{"formula": "orthorhombic FeAs2O", "sg": "#26", "xc": "r2SCAN+rVV10", "remark": "elastically unstable", "stiffness matrix element C44 [GPa]": 5.6, "stiffness matrix element C55 [GPa]": 27.8, "stiffness matrix element C66 [GPa]": -5.2}